Simulation summary

r2SCAN with hybrid band edges gives amorphous Ga0.9Sr0.1O1.45 on GaN (remark: a learned potential made the glass; this method failed a lab check: barrier for electrons) an electron injection barrier of 0.605 eV. r2SCAN with HSE06 band edges gives SiGe(001) contacted by RhSn₂ (remark: this method failed its lab check) a Schottky barrier to the conduction band of 0.83 eV and a Schottky barrier to the valence band of 0.21 eV. r2SCAN+rVV10 with HSE06 band edges gives Al₅C₃N(0001) covered by MoSi₂(110) (remark: this method failed a lab check: a barrier's change between two metals on one substrate) a Schottky barrier to the conduction band of 0.71 eV and a Schottky barrier to the valence band of 1.60 eV.